tetragonal Tl3Cd2F7 (space group No. 139) by r2SCAN+SOC → r2SCAN gap with the coupling 3.98 eV
triclinic C13H10BrN5O8 (space group No. 1) by r2SCAN+SOC → r2SCAN gap with the coupling 2.11 eV
orthorhombic KBaAsO4 (space group No. 62) by r2SCAN+SOC → r2SCAN gap with the coupling 4.95 eV
rhombohedral KBiCu2Cl6 (space group No. 148) by r2SCAN+SOC → r2SCAN gap with the coupling 1.48 eV
orthorhombic LiRaP (space group No. 62) by r2SCAN+SOC → r2SCAN gap with the coupling 1.22 eV
K2SiO2(OH)2·5H2O (space group P21) by r2SCAN+SOC → r2SCAN gap with the coupling 5.38 eV
Ag2GeSiTe4 (space group Fmm2) by r2SCAN+SOC → r2SCAN gap with the coupling 0.10 eV
CsLi3Cl4 (space group Cmcm) by r2SCAN+SOC → r2SCAN gap with the coupling 6.17 eV